Simulation summary

compound; symmetry; theory; remark; result
Li2NaZnF6; #225; r2SCAN+SOC; -; "unit-cell volume 517.0 Å³; number of atoms in the cell 40"
TaW2C2; #12; DFT (PBEsol); -; "unit-cell volume 117.6 Å³; number of formula units Z 2; volume per atom 11.76 Å³"
2H-tungsten(IV) selenide; -; r2SCAN+D3(BJ); -; "unit-cell volume 123.1 Å³; number of atoms in the cell 6; volume per atom 20.52 Å³"
VWPt4; #123; DFT (r2SCAN); -; "unit-cell volume 89.94 Å³; number of formula units Z 1; volume per atom 14.99 Å³"
Y2SSe2; C2/m; DFT-LDA; -; unit-cell volume (Z = 4) 514.5 Å³
Zr4Co3NiBi4; #215; hybrid DFT (HSE06); -; "unit-cell volume (12 atoms) 233.8 Å³; volume per atom 19.48 Å³"
CaSn2Bi2; #63; PET-MAD-S 1.6 (machine-learned potential); doubtful: it relaxed to a cell whose proportions differ from the given one's by over 8%; unit-cell volume (Z = 4) 593.7 Å³
Na3CrO4; #121; DFT (PBEsol); -; unit-cell volume (Z = 2) 235.4 Å³
SrRuCuSi2; #119; DFT (r2SCAN); -; unit-cell volume (Z = 2) 177.1 Å³
TlAl3(BO3)4; #155; r2SCAN+rVV10; -; "unit-cell volume (hexagonal axes) 534.0 Å³; number of formula units Z 3; volume per atom 8.900 Å³"
BaMgAg2Zn2; P-3m1; DFT (r2SCAN); -; "unit-cell volume 139.4 Å³; number of atoms in the cell 6"
B1 ytterbium(II) telluride; -; vdW-DF3-opt2; -; unit-cell volume (8 atoms) 240.2 Å³